Compound; Space group; Method; Result
Sc2Pt2Ga; C2/c; DFT (r2SCAN); E_form -1.14 eV/atom
chalcopyrite copper gallium ditelluride; -; r2SCAN's bands fitted to HSE06's (with spin-orbit coupling); HSE06+SOC band gap of the bands used 1.11 eV
Fm-3m NaCl(100)/P42/mnm SnO2(100) heterojunction, fit 2; -; r2SCAN+rVV10 with HSE06 band edges; "ΔE_v (NaCl relative to SnO2) 0.548 eV; ΔE_c (NaCl relative to SnO2) 4.38 eV"
PaOSeCl; R3m; r2SCAN+rVV10; E_form -2.57 eV/atom